Simulation summary

At the PET-MAD, harmonic (on a structure that the potential relaxed and DFT didn't) level, Ba2PbCl6 [P-62m, No. 189] shows a lowest zone-center optical phonon frequency (MLIP, imaginary shown as negative) of 33 cm-1, a highest Γ-point phonon frequency without LO-TO splitting (machine-learning potential) of 231 cm-1, a minimum phonon frequency over cell-doubling q-points with a machine-learned interatomic potential (negative values denote imaginary frequencies) of 23 cm-1, a frequency of the most unstable phonon mode with a machine-learned interatomic potential (negative, or 0 if all modes are stable) of 0 cm-1, a phonon ω_max (MLIP) of 241 cm-1 and a first moment of the normalised phonon DOS from a machine-learned potential of 118 cm-1.
At the PET-MAD, harmonic, on a structure that the potential relaxed and DFT didn't level, MoO3 [P-1, No. 2] shows a lowest zone-center optical phonon frequency (MLIP, imaginary shown as negative) of 26 cm-1, a highest Γ-point phonon frequency without LO-TO splitting (machine-learning potential) of 1013 cm-1, a minimum phonon frequency over cell-doubling q-points with a machine-learned interatomic potential (negative values denote imaginary frequencies) of 12 cm-1, a frequency of the most unstable phonon mode with a machine-learned interatomic potential (negative, or 0 if all modes are stable) of 0 cm-1, a phonon ω_max (MLIP) of 1013 cm-1 and a first moment of the normalised phonon DOS from a machine-learned potential of 393 cm-1. Measurements on MoO3 (α, orthorhombic, Pnma) find a highest zone-centre phonon of 995 cm⁻¹ (powder, Raman-active modes only, Raman scattering).
According to PET-MAD, harmonic (on a structure that the potential relaxed and DFT didn't), SrAuGe [P-6m2, No. 187] has a lowest zone-center optical phonon frequency (MLIP, imaginary shown as negative) of 93 cm-1, a highest Γ-point phonon frequency without LO-TO splitting (machine-learning potential) of 175 cm-1, a minimum phonon frequency over cell-doubling q-points with a machine-learned interatomic potential (negative values denote imaginary frequencies) of 54 cm-1, a frequency of the most unstable phonon mode with a machine-learned interatomic potential (negative, or 0 if all modes are stable) of 0 cm-1, a phonon ω_max (MLIP) of 195 cm-1 and a first moment of the normalised phonon DOS from a machine-learned potential of 107 cm-1.
At the a learned potential, harmonic, on a structure that the potential relaxed and DFT didn't level, CsRb2KSe2 [Cmcm, No. 63] (element: Cs) shows a lowest zone-center optical phonon frequency (MLIP, imaginary shown as negative) of -2 cm-1, a highest Γ-point phonon frequency without LO-TO splitting (machine-learning potential) of 184 cm-1, a minimum phonon frequency over cell-doubling q-points with a machine-learned interatomic potential (negative values denote imaginary frequencies) of -20 cm-1, a frequency of the most unstable phonon mode with a machine-learned interatomic potential (negative, or 0 if all modes are stable) of -20 cm-1 and a phonon ω_max (MLIP) of 194 cm-1.
According to a learned potential, harmonic, on a structure that the potential relaxed and DFT didn't, KNaAl2Si6O16 [Cm, No. 8] has a lowest zone-center optical phonon frequency (MLIP, imaginary shown as negative) of 61 cm-1, a highest Γ-point phonon frequency without LO-TO splitting (machine-learning potential) of 1193 cm-1, a minimum phonon frequency over cell-doubling q-points with a machine-learned interatomic potential (negative values denote imaginary frequencies) of 30 cm-1, a frequency of the most unstable phonon mode with a machine-learned interatomic potential (negative, or 0 if all modes are stable) of 0 cm-1, a phonon ω_max (MLIP) of 1254 cm-1 and a first moment of the normalised phonon DOS from a machine-learned potential of 517 cm-1.
At the PET-MAD, harmonic, on a structure that the potential relaxed and DFT didn't level, SrNi4Sn2 [I4/mcm, No. 140] (element: Sn) shows a lowest zone-center optical phonon frequency (MLIP, imaginary shown as negative) of 69 cm-1, a highest Γ-point phonon frequency without LO-TO splitting (machine-learning potential) of 255 cm-1, a minimum phonon frequency over cell-doubling q-points with a machine-learned interatomic potential (negative values denote imaginary frequencies) of -20 cm-1, a frequency of the most unstable phonon mode with a machine-learned interatomic potential (negative, or 0 if all modes are stable) of -20 cm-1 and a phonon ω_max (MLIP) of 257 cm-1.
According to PET-OMAD, harmonic (on a structure that the potential relaxed and DFT didn't), Cs6OTe2 [Fm-3m, No. 225] (element: Cs) has a lowest zone-center optical phonon frequency (MLIP, imaginary shown as negative) of 22 cm-1, a highest Γ-point phonon frequency without LO-TO splitting (machine-learning potential) of 236 cm-1, a minimum phonon frequency over cell-doubling q-points with a machine-learned interatomic potential (negative values denote imaginary frequencies) of 22 cm-1, a frequency of the most unstable phonon mode with a machine-learned interatomic potential (negative, or 0 if all modes are stable) of 0 cm-1, a phonon ω_max (MLIP) of 263 cm-1 and a first moment of the normalised phonon DOS from a machine-learned potential of 73 cm-1.
At the PET-MAD, harmonic (on a structure that the potential relaxed and DFT didn't) level, Na2ZnTe2 [Ibam, No. 72] shows a lowest zone-center optical phonon frequency (MLIP, imaginary shown as negative) of 57 cm-1, a highest Γ-point phonon frequency without LO-TO splitting (machine-learning potential) of 194 cm-1, a minimum phonon frequency over cell-doubling q-points with a machine-learned interatomic potential (negative values denote imaginary frequencies) of 24 cm-1, a frequency of the most unstable phonon mode with a machine-learned interatomic potential (negative, or 0 if all modes are stable) of 0 cm-1, a phonon ω_max (MLIP) of 205 cm-1 and a first moment of the normalised phonon DOS from a machine-learned potential of 110 cm-1.
At the a learned potential, harmonic, on a structure that the potential relaxed and DFT didn't level, Hg2Tl [P6222, No. 180] shows a lowest zone-center optical phonon frequency (MLIP, imaginary shown as negative) of -2 cm-1, a highest Γ-point phonon frequency without LO-TO splitting (machine-learning potential) of 75 cm-1, a minimum phonon frequency over cell-doubling q-points with a machine-learned interatomic potential (negative values denote imaginary frequencies) of -2 cm-1 and a phonon ω_max (MLIP) of 87 cm-1.
At the a learned potential, harmonic, on a structure that the potential relaxed and DFT didn't level, K3LiS2O8 [P-3m1, No. 164] (element: Li) shows a lowest zone-center optical phonon frequency (MLIP, imaginary shown as negative) of 50 cm-1, a highest Γ-point phonon frequency without LO-TO splitting (machine-learning potential) of 1235 cm-1, a minimum phonon frequency over cell-doubling q-points with a machine-learned interatomic potential (negative values denote imaginary frequencies) of -27 cm-1, a frequency of the most unstable phonon mode with a machine-learned interatomic potential (negative, or 0 if all modes are stable) of -27 cm-1 and a phonon ω_max (MLIP) of 1267 cm-1.
At the a learned potential, harmonic, on a structure that the potential relaxed and DFT didn't level, ZrOsSn [P-62m] (element: Sn) shows a lowest zone-center optical phonon frequency (MLIP, imaginary shown as negative) of 103 cm-1, a highest Γ-point phonon frequency without LO-TO splitting (machine-learning potential) of 237 cm-1, a minimum phonon frequency over cell-doubling q-points with a machine-learned interatomic potential (negative values denote imaginary frequencies) of 63 cm-1, a frequency of the most unstable phonon mode with a machine-learned interatomic potential (negative, or 0 if all modes are stable) of 0 cm-1, a phonon ω_max (MLIP) of 259 cm-1 and a first moment of the normalised phonon DOS from a machine-learned potential of 150 cm-1.
According to a learned potential, harmonic, on a structure that the potential relaxed and DFT didn't, Ga4SnTeSe3 [Pnma, No. 62] has a lowest zone-center optical phonon frequency (MLIP, imaginary shown as negative) of 43 cm-1, a highest Γ-point phonon frequency without LO-TO splitting (machine-learning potential) of 270 cm-1, a minimum phonon frequency over cell-doubling q-points with a machine-learned interatomic potential (negative values denote imaginary frequencies) of 26 cm-1, a frequency of the most unstable phonon mode with a machine-learned interatomic potential (negative, or 0 if all modes are stable) of 0 cm-1, a phonon ω_max (MLIP) of 271 cm-1 and a first moment of the normalised phonon DOS from a machine-learned potential of 152 cm-1.
According to a learned potential, harmonic, on a structure that the potential relaxed and DFT didn't, KAu4Tl4 [P42/nmc, No. 137] (element: K) has a lowest zone-center optical phonon frequency (MLIP, imaginary shown as negative) of -24 cm-1, a highest Γ-point phonon frequency without LO-TO splitting (machine-learning potential) of 157 cm-1, a minimum phonon frequency over cell-doubling q-points with a machine-learned interatomic potential (negative values denote imaginary frequencies) of -18 cm-1, a frequency of the most unstable phonon mode with a machine-learned interatomic potential (negative, or 0 if all modes are stable) of -24 cm-1 and a phonon ω_max (MLIP) of 157 cm-1.
At the a learned potential, harmonic, on a structure that the potential relaxed and DFT didn't level, NaMgBeF5 [C2/c, No. 15] (element: Na) shows a lowest zone-center optical phonon frequency (MLIP, imaginary shown as negative) of -17 cm-1, a highest Γ-point phonon frequency without LO-TO splitting (machine-learning potential) of 861 cm-1, a minimum phonon frequency over cell-doubling q-points with a machine-learned interatomic potential (negative values denote imaginary frequencies) of -34 cm-1, a frequency of the most unstable phonon mode with a machine-learned interatomic potential (negative, or 0 if all modes are stable) of -34 cm-1 and a phonon ω_max (MLIP) of 928 cm-1.
At the a learned potential, harmonic, on a structure that the potential relaxed and DFT didn't level, Ti2ReGe2 [P4/mbm] (element: Ge) shows a lowest zone-center optical phonon frequency (MLIP, imaginary shown as negative) of 78 cm-1, a highest Γ-point phonon frequency without LO-TO splitting (machine-learning potential) of 341 cm-1, a minimum phonon frequency over cell-doubling q-points with a machine-learned interatomic potential (negative values denote imaginary frequencies) of -65 cm-1, a frequency of the most unstable phonon mode with a machine-learned interatomic potential (negative, or 0 if all modes are stable) of -65 cm-1 and a phonon ω_max (MLIP) of 357 cm-1.
At the a learned potential, harmonic, on a structure that the potential relaxed and DFT didn't level, BaSrSnO4 [C2/m, No. 12] shows a lowest zone-center optical phonon frequency (MLIP, imaginary shown as negative) of 84 cm-1, a highest Γ-point phonon frequency without LO-TO splitting (machine-learning potential) of 747 cm-1, a minimum phonon frequency over cell-doubling q-points with a machine-learned interatomic potential (negative values denote imaginary frequencies) of 9 cm-1, a frequency of the most unstable phonon mode with a machine-learned interatomic potential (negative, or 0 if all modes are stable) of 0 cm-1, a phonon ω_max (MLIP) of 791 cm-1 and a first moment of the normalised phonon DOS from a machine-learned potential of 281 cm-1.
At the a learned potential, harmonic, on a structure that the potential relaxed and DFT didn't level, PbLaLuS4 [Pnma, No. 62] (element: Pb) shows a lowest zone-center optical phonon frequency (MLIP, imaginary shown as negative) of 33 cm-1, a highest Γ-point phonon frequency without LO-TO splitting (machine-learning potential) of 328 cm-1, a minimum phonon frequency over cell-doubling q-points with a machine-learned interatomic potential (negative values denote imaginary frequencies) of 20 cm-1, a phonon ω_max (MLIP) of 336 cm-1, a first moment of the normalised phonon DOS from a machine-learned potential of 166 cm-1 and an upper edge divided by lower edge of the lowest-frequency gap in the phonon spectrum computed with a machine-learning force field (1 without a gap) of 1.
At the a learned potential, harmonic, on a structure that the potential relaxed and DFT didn't level, Cs2PbF4 [Aea2, No. 41] shows a lowest zone-center optical phonon frequency (MLIP, imaginary shown as negative) of 29 cm-1, a highest Γ-point phonon frequency without LO-TO splitting (machine-learning potential) of 423 cm-1, a minimum phonon frequency over cell-doubling q-points with a machine-learned interatomic potential (negative values denote imaginary frequencies) of 15 cm-1, a frequency of the most unstable phonon mode with a machine-learned interatomic potential (negative, or 0 if all modes are stable) of 0 cm-1, a phonon ω_max (MLIP) of 423 cm-1 and a first moment of the normalised phonon DOS from a machine-learned potential of 129 cm-1.